Task: estimate the r²SCAN result for MgNiRhGa (F-43m).
Answer: E above hull 43 meV per atom, atomisation energy per atom 4.17 eV/atom, density of states at the Fermi level 0.47 per eV per atom, band value of the electronic specific heat coefficient 4.44 mJ/(mol K²) and crystallographic density Dx 8.00 g/cm³

Q: What does r²SCAN give for Ag3TeS3 (No. 11)?
A: The E above hull is 87 meV per atom, the atomisation energy per atom is 2.83 eV/atom, the density of states at the Fermi level is 0.27 per eV per atom, the band value of the electronic specific heat coefficient is 4.41 mJ/(mol K²), the crystallographic density Dx is 5.57 g/cm³ and the formation energy with SOC is -0.010 eV/atom.

Q: What does r²SCAN give for La2YNi (Pnma)?
A: The E above hull is 26 meV per atom, the atomisation energy per atom is 4.32 eV/atom, the density of states at the Fermi level is 1.12 per eV per atom, the band value of the electronic specific heat coefficient is 10.52 mJ/(mol K²) and the crystallographic density Dx is 6.00 g/cm³.

Task: estimate the r²SCAN result for La2RhPdGe4 (No. 38).
Answer: E above hull 3 meV per atom, atomisation energy per atom 5.02 eV/atom, density of states at the Fermi level 0.50 per eV per atom, band value of the electronic specific heat coefficient 9.44 mJ/(mol K²) and crystallographic density Dx 7.73 g/cm³

Q: What does r²SCAN give for La2Rh4CuSb3 (No. 115)?
A: The E above hull is 0.0 meV per atom, the atomisation energy per atom is 4.96 eV/atom, the density of states at the Fermi level is 0.45 per eV per atom, the band value of the electronic specific heat coefficient is 10.5 mJ/(mol K²), the crystallographic density Dx is 8.98 g/cm³ and the formation energy with SOC is -0.841 eV/atom.

Task: estimate the r²SCAN result for Nb6CrRu5 (No. 65).
Answer: E above hull 66 meV per atom, atomisation energy per atom 6.34 eV/atom, density of states at the Fermi level 1.02 per eV per atom, band value of the electronic specific heat coefficient 28.9 mJ/(mol K²) and crystallographic density Dx 9.91 g/cm³

Task: estimate the r²SCAN result for Ta3V8W (P3m1).
Answer: E above hull 7 meV per atom, atomisation energy per atom 5.89 eV/atom, density of states at the Fermi level 0.53 per eV per atom, band value of the electronic specific heat coefficient 15.0 mJ/(mol K²), crystallographic density Dx 10.68 g/cm³ and formation energy with SOC -0.125 eV/atom

Task: estimate the r²SCAN+rVV10 result for LiTlInCl6 (No. 149).
Answer: E above hull 68 meV per atom, atomisation energy per atom 3.02 eV/atom, density of states at the Fermi level 0.06 per eV per atom, band value of the electronic specific heat coefficient 1.35 mJ/(mol K²), crystallographic density Dx 4.04 g/cm³ and formation energy with SOC -1.389 eV/atom